Within HSE06, Ag4Bi3InSb4 [Pm] (in the unit cell of Ag4InSn3Sb4) is found to have an electronic DOS in a window of about ±0.4 eV centered on the Fermi energy of 0.359 states/eV per atom.
Within r2SCAN+rVV10, Pnma TaVO5(100) on top of R-3m Sr3P2O8(01-12) is found to have a work of interfacial separation of 1.04 J/m2, a shortest film–substrate distance of 2.05 angstrom and an interfacial dipole shift of 2.04 eV.
Within HSE06, BeSe2Zn [Cm] is found to have a relative energy vs. Cm ordering of 26.63 meV/atom.
CaO6PtW [P312] was studied in vdW-DF-C09, where its computed energy gap equals 1.89 eV.
Within AM05, InSc7 [Fm-3m] is found to have a ΔHf of -0.10 eV/atom.
CsLiPbS2 [C2/m] was studied in r2SCAN+rVV10, where its ΔE(VB1–VB2) equals 0.17 eV.
Within r2SCAN, AlCTaZr [P-3m1] is found to have a mean net atomic charge of Zr from Bader analysis of 1.52 e, a mean net atomic charge of Ta from Bader analysis of 1.04 e, a mean net atomic charge of Al from Bader analysis of -0.48 e and a mean net atomic charge of C from Bader analysis of -2.08 e.
Within r2SCAN, GaTa2Zr [Cmcm] is found to have a bare plasma frequency ωpl of 4.35 eV, a Fermi velocity vF (rms) of 4.02 ×10⁵ m/s, a resistivity–mean free path product (ρλ) of 11.2 ×10⁻¹⁶ Ω m², a smallest principal plasma frequency of 2.54 eV, a ħω_p (max) of 5.53 eV and a ρλ along the most favorable axis of 7.15 ×10⁻¹⁶ Ω m².
RbAuSe2S [C2/c] was studied in r2SCAN+rVV10, where its S-site Vzz equals -25.3 ×10²¹ V/m², its S quadrupolar asymmetry parameter ηQ equals 0.46, its size of the S NMR quadrupolar coupling CQ equals 42.5 MHz and its frequency of the uppermost S NQR line equals 22.0 MHz.
DyGa3 [Pm-3m] was studied in r2SCAN, where its unscreened free-carrier plasma energy ħω_p equals 7.18 eV, its lowest-energy plasmon equals 14.35 eV, its negative of the ratio of the real to the imaginary part of the permittivity at 633 nm equals 0.36, its opaque-surface solar absorptance α_sol equals 29 %, its daylight transmission at 10 nm thickness equals 12 % and its mean imaginary part of the interband dielectric function from 800 to 2500 nm equals 30.
Within r2SCAN, CaF12Nb2 [C2] is found to have a refractive index n for polarisation along θ = 21° from z, φ = 0° from x of 1.500, a refractive index nb (E ∥ b) of 1.506 and a refractive index n for polarisation along θ = 69° from z, φ = 180° from x of 1.507.
Zn2GaAl3 [P63/mmc] was studied in r2SCAN, where its ΔHf equals 0.05 eV/atom.
Within MACE-MPA-0 (machine-learned potential), Fe2MnRu [I4/mmm] (remark: without LO-TO splitting) is found to have an ω_max(Γ) of 191 cm⁻¹.
Within r2SCAN+U, Ca3Co2O6 [C2/c] is found to have a mean net atomic charge of Ca from Bader analysis of 1.58 e, a mean net atomic charge of Co from Bader analysis of 1.43 e and a mean net atomic charge of O from Bader analysis of -1.27 e.
Within r2SCAN, Au3Ga2 [Pnma] is found to have a DOS at EF with SOC of 0.24 per eV per atom.
Within r2SCAN shifted to the HSE06 gap, TlZr2TaO8 [Cmmm] is found to have an energy at which direct absorption first reaches 1 per micrometre of 3.90 eV, a computed absorption onset energy minus bandgap of 0.67 eV, an energy at which direct absorption first reaches 10 per micrometre of 4.83 eV, an absorption coefficient at 589 nm from direct transitions of 0.00 per μm and a theoretical maximum power conversion efficiency of a 0.5 μm thick solar cell from direct absorption of 0.3 %.
Within r2SCAN, O5SiZn2 [Imm2] (for T = 300 K) is found to have a third-order force as a percentage of the second-order force for classical thermal displacements of 16, a percentage contribution of four-phonon processes to the scattering of heat-carrying phonons of 17 and a tunnelling contribution as a percentage of thermal conductivity of 4.
Br2Pb2Se [R-3m] was studied in r2SCAN+rVV10 shifted to the HSE06 gap, where its RI at 589 nm (polarization ⊥ c) equals 3.09 and its refractive index at 589 nm for light polarized along c equals 2.98.
Within HSE06, Mg2Sc2Zr [I4/mmm] is found to have a ΔHf of -0.06 eV/atom.
Within r2SCAN, Ti4SnSb [P-6m2] is found to have a density of 6.57 g/cm^3, an E_compound − E_competing phases of 62 meV/atom, an atomization energy per atom of 4.49 eV/atom and a Fermi-level density of states of 0.60 per eV per atom.
Within r2SCAN, Si0.7Y0.24Ta0.06O1.91 glass (remark: a learned potential made the glass) is found to have an energy of formation (E_form) of -3.101 eV/atom.
O3Sc2 [Cm] was studied in r2SCAN, where its net spin moment equals 0.00 Bohr magnetons per atom.
Within r2SCAN, Y3Mg3RhPdCu [P-6] is found to have an ε2 at 3 eV excluding the intraband (Drude) term of 11 and an ε2 at 5 eV excluding the intraband (Drude) term of 4.8.
P42/mnm SnO2(100) on Fd-3m Ge(110) was studied in r2SCAN+rVV10 with HSE06 band edges, where its VBM of the film relative to the substrate equals -3.31 eV and its CBM of the film relative to the substrate equals -1.13 eV.